{"formula": "tetragonal BaAlGeF", "sg": "P4/nmm, tetragonal", "xc": "r2SCAN with spin–orbit coupling", "remark": "The undoped crystal's own electrons and holes change the coefficient by 10 μV/K or more up to 10²⁰ per cm³ at 300 K, up to 10²¹ at 600 K and up to 10²¹ at 900 K, and the second set's often at heavier doping and lower temperature too. Those values hang on the overlap, and on giving electrons and holes the same relaxation time. r2SCAN can close a real gap. HSE06 gives these bands no gap", "intrinsic σ/τ along the a axis at room temperature [×10¹⁸ per Ω m s]": 58, "intrinsic σ/τ along the a axis at 600 K [×10¹⁸ per Ω m s]": 65, "intrinsic σ/τ along the a axis at 900 K [×10¹⁸ per Ω m s]": 71}
{"formula": "Cd2GeSiP4", "sg": "I-4", "xc": "r2SCAN with spin–orbit coupling", "electrical conductivity per relaxation time σ/τ of the undoped material at 900 K [×10¹⁸ per Ω m s]": 0.00041}
{"formula": "monoclinic CuCdGaS3 (copper cadmium gallium sulfide)", "sg": "Cm, monoclinic", "xc": "HSE06 with spin–orbit coupling", "electrical conductivity per relaxation time σ/τ of the undoped material at 900 K [×10¹⁸ per Ω m s]": 0.0011}
{"formula": "orthorhombic CuS", "xc": "HSE06 with spin–orbit coupling", "electrical conductivity per relaxation time σ/τ of the undoped material at room temperature [×10¹⁸ per Ω m s]": 280, "electrical conductivity per relaxation time σ/τ of the undoped material at 600 K [×10¹⁸ per Ω m s]": 270, "electrical conductivity per relaxation time σ/τ of the undoped material at 900 K [×10¹⁸ per Ω m s]": 270}